| crystal | symmetry | theory | result |
|---|---|---|---|
| BaLa2O3 | #164 | HSEsol+SOC | volume of the unit cell 105.2 Å³; number of formula units Z 1 |
| Fe5CoTe6 | P-3m1 | DFT (PBE) | unit-cell volume (Z = 1) 221.1 Å³ |
| CrRh5 | #65 | DFT (r2SCAN) | unit cell volume 163.3 Å³; number of atoms in the cell 12 |
| LaThAl4 | #191 | DFT (r2SCAN) | volume of the unit cell (6 atoms) 147.1 Å³ |
| Pu2Zn3Ga | #166 | DFT (PBEsol) | cell volume (hexagonal axes) 320.9 Å³; number of atoms in the cell 18 |
| TaZr2CN2 | #44 | DFT (PBEsol) | volume of the unit cell 138.7 Å³; number of formula units Z 2 |
| Ba2Ga3Al4Ge | #115 | MACE-MPA-0 (machine-learned potential) | volume of the conventional unit cell (10 atoms) 232.4 Å³ |
| Zr5RuSb2 | #140 | DFT (r2SCAN) | volume of the unit cell (32 atoms) 694.7 Å³ |
| Ti2Rh | C2/m | PET-OMAD-S (machine-learned potential) | cell volume V 180.7 Å³; number of formula units Z 4; volume per atom 15.06 Å³ |
| Nb2Pt | #129 | TPSS | volume of the unit cell (6 atoms) 103.8 Å³ |
| Zr5Se8Te2 | #156 | rev-vdW-DF2 | unit cell volume 390.8 Å³; number of formula units Z 1; volume per atom 26.06 Å³ |
| AgAlO2 | P63/mmc | DFT (r2SCAN) | cell volume V 88.06 Å³; number of atoms in the cell 8 |
| Rb2CaZnF6 | #225 | PET-MAD-S 1.6 (machine-learned potential) | unit cell volume 622.8 Å³; number of atoms in the cell 40 |
| cubic Cu2Se | Fm-3m | DFT (r2SCAN) | cell volume V (Z = 4) 192.6 Å³; volume per atom 16.05 Å³ |
| CoPtNi | Imm2 | SevenNet-l3i5 (machine-learned potential) | volume of the unit cell (Z = 2) 75.22 Å³ |
| half-Heusler YNiBi | - | PET-OMAD-S (machine-learned potential) | cell volume (12 atoms) 261.1 Å³ |